Task: estimate the PET-MAD-S 1.6 (machine-learned potential) result for zinc-blende BeSe in F-43m (-1.5% isotropic strain within the (001) plane).
Answer: volume 16.9 Å³ per atom

Q: What does r²SCAN give for Nb4C3 in Pm-3m?
A: The energy of formation is -0.50 eV per atom.